{"formula": "monoclinic YEuGe2O7", "sg": "C2", "xc": "DFT-r2SCAN", "m*_DOS (electrons) [m0]": 9.7, "conduction-band effective DOS at 300 K [cm^-3]": 7.6e+20, "energy offset of the next same-spin conduction band [eV]": 3.75, "E_CBM(opposite spin) − E_CBM [eV]": 3.69, "effective hole mass [m0]": 7.3, "valence band DOS mass [m0]": 6.7}
{"formula": "orthorhombic FeCuPb2Sr2O6", "sg": "Pmc2_1", "xc": "r2SCAN+U", "m*_DOS (electrons) [m0]": 1.2, "conduction-band effective DOS at 300 K [cm^-3]": 3.4e+19, "energy offset of the next same-spin conduction band [eV]": 0.06, "effective hole mass [m0]": 0.70, "valence band DOS mass [m0]": 1.5, "effective DOS Nv (T = 300 K) [cm^-3]": 4.4e+19}